Computed values

## ScHf4N5 [R-3m]
r2SCAN meta-GGA results
Sc 3d projected DOS at the Fermi level (states/eV per Sc atom): 0.36
Hf 5d projected DOS at the Fermi level (states/eV per Hf atom): 0.47
N 2p projected DOS at the Fermi level (states/eV per N atom): 0.094

## BaPdAg2In [Imm2]
r2SCAN meta-GGA results
Ba 5d projected DOS at the Fermi level (states/eV per Ba atom): 0.59
Pd 4d projected DOS at the Fermi level (states/eV per Pd atom): 0.21
Ag 4d projected DOS at the Fermi level (states/eV per Ag atom): 0.046
In 5s projected DOS at the Fermi level (states/eV per In atom): 0.077
In 5p projected DOS at the Fermi level (states/eV per In atom): 0.81

## monoclinic Ba<sub>8</sub>AuZn<sub>2</sub> [C2/m]
r2SCAN meta-GGA results
Ba 5d projected DOS at the Fermi level (states/eV per Ba atom): 1.09
Au 5d projected DOS at the Fermi level (states/eV per Au atom): 0.051
Zn 3d projected DOS at the Fermi level (states/eV per Zn atom): 0.005

## orthorhombic Y<sub>3</sub>Sc [Cmcm]
r2SCAN meta-GGA results
Y 4d projected DOS at the Fermi level (states/eV per Y atom): 0.78
Sc 3d projected DOS at the Fermi level (states/eV per Sc atom): 0.79